r²SCAN gives PdAgH (space group #123) a volume of the conventional unit cell of 34.71 Å³ and a number of atoms in the cell of 3.
r²SCAN predicts that V4CrRh (space group P-4m2) has a volume of the conventional unit cell (Z = 4) of 316.6 Å³.
PBEsol predicts that Mn2FeGa (space group #225) has a volume of the unit cell of 192.2 Å³ and a number of atoms in the cell of 16.
r2SCAN+D3(BJ) predicts that ThGeO4 (space group #141) has a unit cell volume of 343.2 Å³ and a number of formula units Z of 4.
r2SCAN+rVV10 gives LiMgMnIn13GaAs16 (space group #5) a unit cell volume (66 atoms) of 1762 Å³ and a volume per atom of 26.69 Å³.
PBEsol predicts that NiCu5Al4 (space group #8) has a unit cell volume of 260.8 Å³ and a number of atoms in the cell of 20.
r²SCAN gives InGa3N4 (space group #160) a unit cell volume (hexagonal axes) of 297.3 Å³ and a number of formula units Z of 3.
r²SCAN predicts that GdAu2O4 (space group #15) has a unit-cell volume (Z = 4) of 368.5 Å³ and a volume per atom of 13.16 Å³.
r²SCAN gives MnFe6Si (space group Cmmm) a conventional cell volume of 743.7 Å³ and a number of atoms in the cell of 64.
PET-OMat-S (machine-learned potential) predicts that In4GaSb5 (space group #160) has a cell volume V (hexagonal axes) of 1059 Å³ and a number of formula units Z of 3.
PBE predicts that Ag3Pb (space group #221) has a cell volume V of 82.66 Å³ and a number of atoms in the cell of 4.
SCAN predicts that K2ZnO2 (space group #71) has a volume of the unit cell of 174.0 Å³ and a number of atoms in the cell of 10.
r2SCAN+D3(BJ) gives SiGeSb2Se6 (space group R3) a unit cell volume (hexagonal axes, 30 atoms) of 796.3 Å³.
r²SCAN predicts that TaWC2 (space group #166) has a cell volume (hexagonal axes) of 128.8 Å³ and a number of atoms in the cell of 12.
r²SCAN gives BaGeP2 (space group #122) a cell volume V of 416.0 Å³ and a number of atoms in the cell of 16.
PET-OMat-S (machine-learned potential) predicts that Mn2Pt3 (space group #139) (remark: not the ground state) has a cell volume of 150.5 Å³ and a number of formula units Z of 2.